1. Al3Ga5P8 (space group #156), at the lattice parameters of Ga5Al3As8: DSH computed minimum direct band gap 2.224 eV